Compound & Symmetry & System & Functional & Remark & Result \\
\hline
La-Ni-Zn compound La₂NiZn & Amm2 & ε_biax = -1.5% in the (001) plane & PET-OMat-S (machine-learned potential) & - & softest optical mode frequency at q = 0 (negative if unstable) 51.22 cm⁻¹ \\
palladium copper antimonide (Pd₃CuSb) & P2₁/m & - & DFT (r2SCAN) & - & absolute value of the nuclear quadrupole coupling constant of antimony 147 MHz; highest NQR transition frequency for Sb 43.9 MHz \\
Ni-Sn compound Ni₈Sn & I4/mmm & - & DFT (PBEsol) & - & total magnetic moment per atom 0.26 μ_B/atom \\
CoKAsO₄ & R3̄ & - & r2SCAN+U & - & band gap pressure coefficient 20.5 meV/GPa; computed volume deformation potential of the band gap aV -1.37 eV; computed dE_g^dir/d ln V -1.38 eV; d(log moment)/d(log volume) 0.02; bulk modulus 66.8 GPa \\
Zr-Rh-In compound ZrRh₅In₄ & P4/mmm & - & DFT (r2SCAN) & elastically unstable & C11 162 GPa; C12 227 GPa; C13 125 GPa; C33 262 GPa; C44 74.8 GPa; C66 87.0 GPa \\
Co-Ni compound Co₈Ni & I4/mmm & - & r2SCAN+rVV10 & - & total magnetic moment per atom 1.72 μ_B/atom \\
gahnite (Al₂ZnO₄) & - & - & an optimally tuned hybrid (PBE-based, with a spin-orbit correction) & - & computed energy difference ΔEg between the smallest direct and fundamental band gaps using the optimally tuned (OT) hybrid 0.00 eV \\
Pd₄Te₇Se & P3m1 & - & hybrid DFT (HSE06) & - & electronic density of states near the Fermi level (within about 0.4 eV) 0.373 states/eV per atom; Γ-point frequency of the computational cell's topmost phonon branch 193.9 cm⁻¹; excess enthalpy over a mechanical mixture of P3̄m1 PdTe₂ and P3̄m1 PdSe₂ 4.912 meV per atom \\